First-principles data

When palladium (Pd) is calculated with SCAN, the volume of the unit cell (4 atoms) is 59.14 Å³.
We ran HSE06 on In3Ga2PAs4 (Imm2) and found that its volume of the unit cell is 512.5 Å³ and its number of formula units Z is 2.
When TaW2C2 (C2/m) is calculated with r²SCAN, the volume of the unit cell is 119.1 Å³ and the number of formula units Z is 2.
We ran LDA on ZrRuRhGa (F-43m) and found that its volume of the unit cell is 236.3 Å³ and its number of atoms in the cell is 16.
When Cs20Ag2Cu8GeNb8MoTe40 (C2) is calculated with r²SCAN, the volume of the unit cell (Z = 2) is 6539 Å³.
When Cu2CdGeSeTe3 (Cm) is calculated with MACE-MPA-0 (machine-learned potential), the volume of the unit cell is 453.1 Å³, the number of formula units Z is 2 and the volume per atom is 28.32 Å³.
When LuB3O6 (Ibam) is calculated with r²SCAN, the volume of the unit cell (40 atoms) is 381.2 Å³.
When tellurium-I is calculated with GGA-PBEsol, the volume of the unit cell is 95.23 Å³, the number of atoms in the cell is 3 and the volume per atom is 31.74 Å³.